Computed values

Task: estimate the rVV10 result for LaH2I (R-3m).
Answer: lowest optical phonon at the zone centre (negative if imaginary) 36.60 cm⁻¹

Q: What does EAM (force field) give for NiAu$_{3}$ intermetallic (No. 123) (biaxially strained by -4.5% in the (001) plane, cell otherwise fixed)?
A: The lowest optical phonon at the zone centre (negative if imaginary) is 74.11 cm⁻¹.

Task: estimate the LDA result for HgCd$_{2}$S$_{2}$Se (No. 156).
Answer: lowest optical phonon at the zone centre (negative if imaginary) 25.02 cm⁻¹

Task: estimate the PBEsol result for ilmenite-type NaNbO$_{3}$.
Answer: lowest optical phonon at the zone centre (negative if imaginary) 158.5 cm⁻¹, mean electronic relative permittivity 4.005, long-wavelength refractive index (mean over directions) 2.001 and birefringence (extraordinary less ordinary index) -0.419

Q: What does PBEsol give for rhombohedral BiFeO$_{3}$ (No. 161) (biaxially strained by -3% in the (0001) plane, cell otherwise fixed)?
A: The lowest optical phonon at the zone centre (negative if imaginary) is 104.4 cm⁻¹.

Q: What does PBEsol give for Ta$_{2}$WGe$_{2}$ (tantalum tungsten germanide) (No. 127)?
A: The lowest optical phonon at the zone centre (negative if imaginary) is 67.09 cm⁻¹.

Task: estimate the MACE-MPA-0 (machine-learned potential) result for NiFe6Ge6 (Immm).
Answer: lowest optical phonon at the zone centre (negative if imaginary) -143.8 cm⁻¹

Task: estimate the PBEsol result for Mg$_{2}$Zn$_{2}$STe$_{2}$Se (No. 6).
Answer: lowest optical phonon at the zone centre (negative if imaginary) 37.81 cm⁻¹

Q: What does HSE06 give for HfZrMoGa intermetallic (No. 99)?
A: The lowest optical phonon at the zone centre (negative if imaginary) is 95.66 cm⁻¹.

Q: What does PBEsol give for Ga2AlN3 (I-4m2)?
A: The lowest optical phonon at the zone centre (negative if imaginary) is 173.6 cm⁻¹, the mean lattice thermal conductivity at 300 K is 115.2 W/(m K), the lattice thermal conductivity across the c axis at 300 K is 131.7 W/(m K) and the mean lattice thermal conductivity at 300 K with a single isotope of each element is 125.9 W/(m K).

Task: estimate the HSE06 result for NiZrF6 (Fm-3m).
Answer: lowest optical phonon at the zone centre (negative if imaginary) 18.21 cm⁻¹

Q: What does SevenNet-l3i5 (machine-learned potential) give for HfPtZn intermetallic (No. 63)?
A: The lowest optical phonon at the zone centre (negative if imaginary) is 50.22 cm⁻¹.

Task: estimate the r2SCAN result for WTi$_{4}$ intermetallic (No. 12) (constrained to the WMo$_{4}$ lattice).
Answer: lowest optical phonon at the zone centre (negative if imaginary) 90.25 cm⁻¹

Q: What does HSE06 give for TaNb2Cr2Mo (Cmmm) (+2.4% biaxial strain in the (010) plane, other dimensions held)?
A: The lowest optical phonon at the zone centre (negative if imaginary) is 74.67 cm⁻¹.

Q: What does r2SCAN give for Ca$_{2}$AlNbO$_{6}$ (calcium aluminum niobium oxide) (No. 87)?
A: The lowest optical phonon at the zone centre (negative if imaginary) is -104.1 cm⁻¹, the mean electronic relative permittivity is 4.250, the long-wavelength refractive index (mean over directions) is 2.062 and the birefringence (extraordinary less ordinary index) is 0.025.

Q: What does PBEsol give for SrPbO$_{3}$ (strontium lead oxide) (No. 148) (constrained to the BaPbO$_{3}$ lattice)?
A: The lowest optical phonon at the zone centre (negative if imaginary) is 87.86 cm⁻¹, the mean electronic relative permittivity is 4.926 and the long-wavelength refractive index (mean over directions) is 2.220.

Task: estimate the r2SCAN+D3(BJ) result for YMgNS (No. 166).
Answer: lowest optical phonon at the zone centre (negative if imaginary) 56.17 cm⁻¹

Task: estimate the PET-MAD-S 1.6 (machine-learned potential) result for Cu$_{2}$ZnSiS$_{2}$Te$_{2}$ (No. 5) (under biaxial strain of -1.5% in the (001) plane).
Answer: lowest optical phonon at the zone centre (negative if imaginary) 69.61 cm⁻¹

Task: estimate the r2SCAN result for Ba$_{2}$PbS$_{3}$ (barium lead sulfide) (No. 164).
Answer: lowest optical phonon at the zone centre (negative if imaginary) 27.80 cm⁻¹

Task: estimate the HSE06 result for SiGe$_{4}$C (No. 156) (uniaxial strain ∥ [1-100]: +1.5%).
Answer: lowest optical phonon at the zone centre (negative if imaginary) 68.74 cm⁻¹

Task: estimate the r2SCAN result for In$_{4}$NAs$_{3}$ (No. 156) (pressurized to 4.5 GPa).
Answer: lowest optical phonon at the zone centre (negative if imaginary) 28.02 cm⁻¹

Task: estimate the rVV10 result for KrF$_{3}$ (No. 14) (pressurized to 0.5 GPa).
Answer: lowest optical phonon at the zone centre (negative if imaginary) 35.48 cm⁻¹

Task: estimate the r2SCAN result for HfIrCoAl (F-43m).
Answer: lowest optical phonon at the zone centre (negative if imaginary) 166.2 cm⁻¹

Q: What does PBEsol give for LaScO$_{3}$ (lanthanum scandium oxide) (No. 13)?
A: The lowest optical phonon at the zone centre (negative if imaginary) is -67.61 cm⁻¹.

Q: What does PBEsol give for BaCuGe$_{2}$ (barium copper germanide) (No. 166)?
A: The lowest optical phonon at the zone centre (negative if imaginary) is 96.05 cm⁻¹, the resistivity from phonons at 300 K (in the basal plane) is 22.08 μΩ cm, the resistivity from phonons at 300 K (along c) is 36.49 μΩ cm, the electron-phonon coupling constant λ is 0.381 and the electrons' mean free path at 300 K is 8.432 nm.

Q: What does PBEsol give for TaNbMo6 (Amm2)?
A: The lowest optical phonon at the zone centre (negative if imaginary) is 152.9 cm⁻¹, the electron-phonon coupling constant λ is 0.268 and the electrons' mean free path at 300 K is 17.50 nm.

Q: What does PET-OMAD-S (machine-learned potential) give for Ti$_{5}$Ge (titanium germanide) (No. 65) (constrained to the Ti$_{5}$Sn lattice) (remark: doubtful: it relaxed to a cell whose proportions differ from the given one's by over 8%)?
A: The lowest optical phonon at the zone centre (negative if imaginary) is 127.3 cm⁻¹.

Q: What does PBEsol give for TiVNi$_{2}$Si$_{4}$ (titanium vanadium nickel silicide) (No. 123)?
A: The lowest optical phonon at the zone centre (negative if imaginary) is 68.81 cm⁻¹.

Task: estimate the PBEsol result for NaZnSO$_{4}$F (No. 15).
Answer: lowest optical phonon at the zone centre (negative if imaginary) 10.18 cm⁻¹

Task: estimate the MACE-MPA-0 (machine-learned potential) result for Mg3SSe2 (Cc).
Answer: lowest optical phonon at the zone centre (negative if imaginary) 61.77 cm⁻¹

Q: What does PBEsol give for Ca3GaN3 (P4/mmm)?
A: The lowest optical phonon at the zone centre (negative if imaginary) is 116.5 cm⁻¹.

Task: estimate the HSE06 result for Ba$_{2}$RuRhSn$_{2}$ intermetallic (No. 115).
Answer: lowest optical phonon at the zone centre (negative if imaginary) 67.72 cm⁻¹